hexagonal gallium mononitride, biaxially strained by +1% in the (10-10) plane; GFN1-xTB (tight binding); lowest optical-branch frequency at the BZ center (negative for an imaginary mode): 97.64 1/cm
Sb2SSeTe (P2_1/m, No. 11); r2SCAN+D3(BJ); lowest optical-branch frequency at the BZ center (negative for an imaginary mode): 27.39 1/cm
IrNiCu (I4mm), at 5 GPa; r2SCAN; lowest optical-branch frequency at the BZ center (negative for an imaginary mode): 146.7 1/cm
NaHS (I4/m); r2SCAN; lowest optical-branch frequency at the BZ center (negative for an imaginary mode): 38.74 1/cm; ε∞ (isotropic average): 3.248; long-wavelength index of refraction (isotropic average): 1.802; Δn (ne − no): -0.086
Na2TlInF6 (R3); SevenNet-0 (machine-learned potential); lowest optical-branch frequency at the BZ center (negative for an imaginary mode): 48.97 1/cm
Ga3Al2N4P (Cm); r2SCAN; lowest optical-branch frequency at the BZ center (negative for an imaginary mode): 112.4 1/cm
ZrRuNiMg (F-43m); PBEsol; lowest optical-branch frequency at the BZ center (negative for an imaginary mode): 169.9 1/cm; electron-phonon coupling constant λ: 0.135; electron MFP at 300 K: 13.79 nm
ordered SrRu2SiAs0.5P0.5 (Amm2, No. 38); MACE-MPA-0 (machine-learned potential); lowest optical-branch frequency at the BZ center (negative for an imaginary mode): 93.86 1/cm
AsFI2 (Cm, No. 8); rev-vdW-DF2; lowest optical-branch frequency at the BZ center (negative for an imaginary mode): 28.08 1/cm
ordered Mg0.5Zn0.5Se (R3m, No. 160); PBEsol+U; lowest optical-branch frequency at the BZ center (negative for an imaginary mode): 51.01 1/cm
AgNCO (P2_1/m, No. 11); LDA; lowest optical-branch frequency at the BZ center (negative for an imaginary mode): 31.17 1/cm
CaRh2ZnSi (I4mm, No. 107), P = 5 GPa; r2SCAN; lowest optical-branch frequency at the BZ center (negative for an imaginary mode): 143.0 1/cm
MgMoRh2 (P4/mmm, No. 123); PET-OMAD-S (machine-learned potential); lowest optical-branch frequency at the BZ center (negative for an imaginary mode): 137.2 1/cm
Fe3InAl2 (P4/mmm, No. 123); PBEsol; lowest optical-branch frequency at the BZ center (negative for an imaginary mode): 105.5 1/cm
magnesium germanium nitride (MgGeN2) (P6_3/mmc, No. 194); HSE06; lowest optical-branch frequency at the BZ center (negative for an imaginary mode): -90.54 1/cm
MoCoRh5Pb (Pmmm, No. 47); PBEsol; lowest optical-branch frequency at the BZ center (negative for an imaginary mode): 99.41 1/cm
CuAlSSe (I2_12_12_1, No. 24); r2SCAN; lowest optical-branch frequency at the BZ center (negative for an imaginary mode): 66.45 1/cm; mean κ_lat (T = 300 K): 5.572 W m⁻¹ K⁻¹; mean κ_lat of the monoisotopic crystal at T = 300 K: 5.612 W m⁻¹ K⁻¹
HfRhCuZn (I-4m2); HSE06; lowest optical-branch frequency at the BZ center (negative for an imaginary mode): 110.7 1/cm
Zr5Ru3 (P4/mmm), -1.5% uniaxial strain along [110]; HSE06; lowest optical-branch frequency at the BZ center (negative for an imaginary mode): 63.73 1/cm
Y12AlSn3 (P4/mmm, No. 123); MACE-MPA-0 (machine-learned potential); lowest optical-branch frequency at the BZ center (negative for an imaginary mode): 42.31 1/cm
caesium hexachloroantimonate (CsSbCl6) (R-3, No. 148), biaxially strained by -2.4% in the (0001) plane; PBEsol; lowest optical-branch frequency at the BZ center (negative for an imaginary mode): 42.47 1/cm; ε∞ (isotropic average): 3.274; long-wavelength index of refraction (isotropic average): 1.810; Δn (ne − no): 0.022
LaHCl2 (R3m); optB88-vdW; lowest optical-branch frequency at the BZ center (negative for an imaginary mode): 152.7 1/cm
AgCd2AlS4 (I-42m, No. 121); PBEsol; lowest optical-branch frequency at the BZ center (negative for an imaginary mode): 42.54 1/cm
Ni2In (Fd-3m, No. 227); HSE06; lowest optical-branch frequency at the BZ center (negative for an imaginary mode): 82.74 1/cm